Simulation summary

Q: What does r2SCAN give for Hf3Ta2Ir3 (Cmcm)?
A: The unit cell volume is 608.0 Å³ and the number of formula units Z is 4.

Q: What does LDA give for ordered SrBr1.5I0.5 (P-6m2)?
A: The unit cell volume is 272.4 Å³, the number of atoms in the cell is 6 and the volume per atom is 45.40 Å³.

Q: What does r2SCAN give for TlBa3In2O3 (Pmma)?
A: The unit cell volume is 426.6 Å³, the number of atoms in the cell is 18 and the volume per atom is 23.70 Å³.

Q: What does r2SCAN give for Ni5In (Cmmm)?
A: The unit cell volume is 143.3 Å³, the number of atoms in the cell is 12 and the volume per atom is 11.94 Å³.

Task: estimate the r2SCAN+rVV10 result for SrPb3S4 (Cmmm).
Answer: unit cell volume (Z = 2) 424.6 Å³

Q: What does LDA give for PdPtSe2S2 (P-1) (remark: doubtful: it relaxed to a cell whose proportions differ from the given one's by over 8%)?
A: The unit cell volume (Z = 2) is 229.3 Å³.

Task: estimate the PBE result for CsAlO2 (Fd-3m).
Answer: unit cell volume (32 atoms) 552.3 Å³

Q: What does r2SCAN give for Y3Rh7Si4 (C2/m)?
A: The unit cell volume is 451.6 Å³ and the number of formula units Z is 2.